Simulation summary

r2SCAN+U+rVV10 predicts that Pb2CuCl6 in P21/c has a local magnetic moment on Cu of 0.59 Bohr magnetons.
r²SCAN predicts that ScZrCoRu in P4mm has a local magnetic moment on Sc of -0.18 Bohr magnetons, a local magnetic moment on Zr of -0.18 Bohr magnetons and a local magnetic moment on Co of 1.28 Bohr magnetons.
r²SCAN predicts that CaCuGe2O6 in C2/c has a local magnetic moment on Cu of 0.66 Bohr magnetons.
r²SCAN predicts that Fe5Rh in C2/m has a local magnetic moment on Rh of 0.90 Bohr magnetons.
r²SCAN predicts that CoPd6Zn in P4/mmm has a local magnetic moment on Co of 2.31 Bohr magnetons.
r2SCAN+U gives ZnCrO(AsO4) in Pnma a local magnetic moment on Cr of 2.43 Bohr magnetons.
r²SCAN gives CaY2 in I4/mmm a local magnetic moment on Ca of -0.05 Bohr magnetons and a local magnetic moment on Y of 0.23 Bohr magnetons.
r2SCAN+rVV10 gives LaYSb in I4/mmm a local magnetic moment on La of 0.34 Bohr magnetons, a local magnetic moment on Y of 0.48 Bohr magnetons and a local magnetic moment on Sb of -0.04 Bohr magnetons.
r²SCAN gives Sc5Ge2Te2 in Cmce a local magnetic moment on Ge of -0.04 Bohr magnetons.
r2SCAN+U gives SrGa2UBr8 in P2/m a local magnetic moment on U of 1.97 Bohr magnetons.
r²SCAN gives NpC in R-3m a local magnetic moment on Np of 2.71 Bohr magnetons and a local magnetic moment on C of -0.29 Bohr magnetons. In experiments on NpC (Fm-3m), the ordered moment is 1.4 μB (for Np, in the ferromagnetic state).
r2SCAN+rVV10 predicts that K2Pu2ZrSe6 in C2/m has a local magnetic moment on Pu of 4.80 Bohr magnetons and a local magnetic moment on Zr of 0.05 Bohr magnetons.
r²SCAN gives EuReH9 in P63/mmc a local magnetic moment on Eu of 6.76 Bohr magnetons.
r²SCAN gives Cr2MnFe in F-43m a local magnetic moment on Mn of 3.39 Bohr magnetons and a local magnetic moment on Fe of -0.14 Bohr magnetons.
r²SCAN predicts that Fe2Rh5Pd in I4/mmm has a local magnetic moment on Fe of 3.40 Bohr magnetons and a local magnetic moment on Pd of 0.17 Bohr magnetons.
r2SCAN+U predicts that CoPa2MoO8 in I-4 has a local magnetic moment on Co of 2.60 Bohr magnetons and a local magnetic moment on Mo of -1.08 Bohr magnetons.